DFT results

formula  space group  case  theory  remark  total spin moment for q = +2 [Bohr magnetons]
ordered Hf0.5Zr0.5O2  Pc  vacancy–hydrogen defect pair (V_Hf–H_i), ordered alloy structure  HSE06  the host may rearrange around v_Hf–H_i(+2); a lower state of v_Hf–H_i(+2) may be missing  1